1. Eu6TeO12 in R-3, rhombohedral: r²SCAN conventional cell volume (hexagonal axes) 820.2 Å³, number of formula units Z 3
2. SiGe in P3m1, trigonal: GFN1-xTB (tight binding) unit cell volume (6 atoms) 139.1 Å³
3. Co6AlSi in P4/mmm, tetragonal: r²SCAN unit-cell volume (Z = 1) 87.76 Å³
4. Ta5W in P4/mmm, tetragonal: r2SCAN+rVV10 unit-cell volume (Z = 1) 104.8 Å³
5. Mg2Ru3TaO12 in I41md, tetragonal: r²SCAN cell volume 783.4 Å³, number of formula units Z 4
6. SiC3 in P-4m2: GFN1-xTB (tight binding) volume of the conventional unit cell 32.83 Å³, number of atoms in the cell 4
7. Sn4PbTe5 in I4: HISS volume of the conventional unit cell 649.3 Å³, number of atoms in the cell 20
8. Ag6Au2In in Immm, orthorhombic: MACE-MPA-0 (machine-learned potential) cell volume V 331.1 Å³, number of formula units Z 2
9. ZrVN2 in P4/mmm, tetragonal: MACE-MPA-0 (machine-learned potential) conventional cell volume 43.04 Å³, number of atoms in the cell 4
10. Ir3Pt4Cu in P4/mmm: HSE06 unit cell volume (8 atoms) 114.6 Å³, volume per atom 14.33 Å³
11. kesterite Ag2ZnSiS4: r2SCAN+D3(BJ)-ATM volume of the conventional unit cell 328.1 Å³, number of atoms in the cell 16, volume per atom 20.50 Å³
12. Sr4GaP4 in P42/nmc, tetragonal: r2SCAN+rVV10 cell volume 486.4 Å³, number of formula units Z 2